At the PET-OMAD-S (machine-learned potential) level, HfPtSi (Pnma) shows a unit-cell volume of 189.4 Å³ and a number of formula units Z of 4.